Simulation summary

Within PBEsol, Sr₂Ni₂Si₅Ge in Amm2 (under an applied pressure of 6 GPa) is found to have a DOS within ~0.2 eV of E_F of 0.288 states/eV per atom. Within PET-OMat-S (machine-learned potential), SiTe₂ (silicon ditelluride) in I4̄2d (uniaxial [001] strain of +0.8%) is found to have a mean atomic volume of 35.9 Å³ per atom.